[DFT-r2SCAN] ScRh3Ge2 [#194]: resistivity times mean free path along worst axis = 32.9 ×10⁻¹⁶ Ω m²
[DFT-r2SCAN] Ta2RhSi2 [C2/m]: resistivity times mean free path along worst axis = 30.4 ×10⁻¹⁶ Ω m²
[DFT-r2SCAN] Y3IrPd2Sn3 [#189]: resistivity times mean free path along worst axis = 26.8 ×10⁻¹⁶ Ω m²
[DFT-r2SCAN] Ti5Nb2 [C2/c]: resistivity times mean free path along worst axis = 19.2 ×10⁻¹⁶ Ω m²
[DFT-r2SCAN] Zr3PdAl3Si2 [#189]: resistivity times mean free path along worst axis = 23.1 ×10⁻¹⁶ Ω m², spin polarisation of current = 11 %
[DFT-r2SCAN] Sc2IrGa8 [P4/mmm]: resistivity times mean free path along worst axis = 20.3 ×10⁻¹⁶ Ω m²
[DFT-r2SCAN] AlBC [#187]: resistivity times mean free path along worst axis = 32.5 ×10⁻¹⁶ Ω m²
[DFT-r2SCAN] HfNbSn [#107]: resistivity times mean free path along worst axis = 57.7 ×10⁻¹⁶ Ω m²
[DFT-r2SCAN] ordered Sr0.5Ca0.5Zn [#26]: resistivity times mean free path along worst axis = 36.1 ×10⁻¹⁶ Ω m²
[DFT-r2SCAN] YPd6Au2 [#136]: resistivity times mean free path along worst axis = 22.7 ×10⁻¹⁶ Ω m²
[DFT-r2SCAN] TaP3 [#44]: resistivity times mean free path along worst axis = 159 ×10⁻¹⁶ Ω m²
[DFT-r2SCAN] Ba3CaPt2O9 [#164]: resistivity times mean free path along worst axis = 47.3 ×10⁻¹⁶ Ω m², spin polarisation of current = -100 %
[DFT-r2SCAN] Ca3LaAl8 [#156]: resistivity times mean free path along worst axis = 18.5 ×10⁻¹⁶ Ω m²
[DFT-r2SCAN] VIrGa [#189]: resistivity times mean free path along worst axis = 49.7 ×10⁻¹⁶ Ω m²
[DFT-r2SCAN] SrIrIn3Ga [Pmma]: resistivity times mean free path along worst axis = 35.6 ×10⁻¹⁶ Ω m²
[DFT-r2SCAN] YCo3Cu2 [#191]: resistivity times mean free path along worst axis = 19.6 ×10⁻¹⁶ Ω m²
[DFT-r2SCAN] Sr5Al4 [C2/m]: resistivity times mean free path along worst axis = 54.4 ×10⁻¹⁶ Ω m²
[DFT-r2SCAN] NbV8W3 [P3m1]: resistivity times mean free path along worst axis = 19.5 ×10⁻¹⁶ Ω m²
[DFT-r2SCAN] Nb2MnSi2 [C2/m]: resistivity times mean free path along worst axis = 38.2 ×10⁻¹⁶ Ω m²
[DFT-r2SCAN] Ba3Ir4Ge16 [#139]: resistivity times mean free path along worst axis = 31.9 ×10⁻¹⁶ Ω m²
[DFT-r2SCAN] NaMg4Pd5 [#123]: resistivity times mean free path along worst axis = 16.9 ×10⁻¹⁶ Ω m²
[DFT-r2SCAN] VMoPt2 [#65]: resistivity times mean free path along worst axis = 13.2 ×10⁻¹⁶ Ω m²
[DFT-r2SCAN] SmPtGe [Pmmn]: resistivity times mean free path along worst axis = 44.0 ×10⁻¹⁶ Ω m²
[DFT-r2SCAN] ordered Ta0.75Nb0.25C [#65]: resistivity times mean free path along worst axis = 8.70 ×10⁻¹⁶ Ω m²
[DFT-r2SCAN] Sr3RhAu [P21/c]: resistivity times mean free path along worst axis = 60.9 ×10⁻¹⁶ Ω m²
[DFT-r2SCAN] MnFe3Al4 [P4/mmm]: resistivity times mean free path along worst axis = 25.5 ×10⁻¹⁶ Ω m², spin polarisation of current = -7 %
[DFT-r2SCAN] Zr2NbAu [#123]: resistivity times mean free path along worst axis = 11.1 ×10⁻¹⁶ Ω m²
[DFT-r2SCAN] MoPt2Si3 [#26]: resistivity times mean free path along worst axis = 50.3 ×10⁻¹⁶ Ω m²
[DFT-r2SCAN] SrZrPt2 [#123]: resistivity times mean free path along worst axis = 18.4 ×10⁻¹⁶ Ω m²
[DFT-r2SCAN] Ta3WB4 [Amm2]: resistivity times mean free path along worst axis = 15.1 ×10⁻¹⁶ Ω m²
[DFT-r2SCAN] Pd3Au2Sn2 [R-3m]: resistivity times mean free path along worst axis = 13.8 ×10⁻¹⁶ Ω m²
[DFT-r2SCAN] Ag3Zn2 [#43]: resistivity times mean free path along worst axis = 13.1 ×10⁻¹⁶ Ω m²